DFT results

formula & symmetry & method & net magnetic moment [μB/formula unit] \\
\hline
ZnMnF4 & I4_1md, #109 & r2SCAN+U+rVV10 & 0.00 \\
Zr6PtSb2 & P-62m, #189 & DFT-r2SCAN & 0.00 \\
CuMn2InS4 & I-42m & r2SCANh & 0.00 \\
SnI2Cl6 & I4/m & optB86b-vdW & 0.00 \\